PBEsol predicts that BaSnV2O8 (space group No. 164) has a unit cell volume (12 atoms) of 194.8 Å³ and a volume per atom of 16.23 Å³.
r2SCAN gives TlAuO2 (space group Cmcm) a unit cell volume (Z = 4) of 305.8 Å³.
r2SCAN+rVV10 gives K4HCl2F (space group No. 10) a unit cell volume (8 atoms) of 199.4 Å³.
PBEsol gives MnGa2SbO8 (space group No. 65) a unit cell volume of 244.6 Å³ and a number of atoms in the cell of 24.
r2SCAN predicts that LiLaAlGe2 (space group No. 119) has a unit cell volume (Z = 2) of 202.2 Å³.
r2SCAN gives Mg2HfZr4 (space group No. 65) a unit cell volume of 329.1 Å³ and a number of formula units Z of 2.
HSE06 gives HgTi2O5 (space group Cmcm) a unit cell volume of 481.3 Å³, a number of atoms in the cell of 32 and a volume per atom of 15.04 Å³.
r2SCAN gives La4Pt2Au (space group No. 122) a unit cell volume of 786.0 Å³ and a number of formula units Z of 4.
PET-OMat-S (machine-learned potential) predicts that Ca6Cd2N (space group No. 225) has a unit cell volume of 1045 Å³, a number of atoms in the cell of 36 and a volume per atom of 29.03 Å³.
PET-OMat-S (machine-learned potential) gives Mn2Ti2CSi2 (space group I4/mmm) a unit cell volume of 177.8 Å³ and a number of atoms in the cell of 14.
r2SCAN+rVV10 predicts that HfNb2Bi (space group P42/mmc) has a unit cell volume (8 atoms) of 159.8 Å³ and a volume per atom of 19.97 Å³.
r2SCAN+rVV10 predicts that FeVTe2 (space group No. 14) has a unit cell volume of 380.6 Å³, a number of atoms in the cell of 16 and a volume per atom of 23.79 Å³.
r2SCAN predicts that Ca2PtPuO6 (space group No. 12) has a unit cell volume (20 atoms) of 281.6 Å³.
r2SCAN gives TaMoCN (space group P3m1) a unit cell volume (Z = 1) of 42.48 Å³.
HSE06 gives CsBe4As3 (space group P4/mmm) a unit cell volume (8 atoms) of 149.7 Å³.
r2SCAN+U predicts that KCr2F6 (space group No. 19) has a unit cell volume (Z = 4) of 589.3 Å³.
r2SCAN+rVV10 gives rhodium triantimonide (space group No. 204) a unit cell volume (Z = 8) of 798.1 Å³.
PBE gives Hf2Zr2C3N (space group No. 166) a unit cell volume (hexagonal axes, Z = 3) of 302.3 Å³.
r2SCAN gives Pt3Ni2Al3 (space group No. 99) a unit cell volume (8 atoms) of 109.7 Å³ and a volume per atom of 13.71 Å³.
MACE-MPA-0 (machine-learned potential) gives SrAl2ZrO6 (space group I-42m) a unit cell volume of 209.3 Å³, a number of atoms in the cell of 20 and a volume per atom of 10.47 Å³.
HSE06 predicts that K2CaPbI6 (space group No. 225) has a unit cell volume (40 atoms) of 1959 Å³.
r2SCAN+U gives Sc2MoO6 (space group No. 150) a unit cell volume of 314.0 Å³ and a number of atoms in the cell of 27.
PBEsol gives Nd2CuO4-type La2PdO4 a unit cell volume (14 atoms) of 203.4 Å³ and a volume per atom of 14.53 Å³.
PBEsol gives BeZn2SeTe2 (space group No. 156) a unit cell volume of 144.2 Å³ and a number of formula units Z of 1.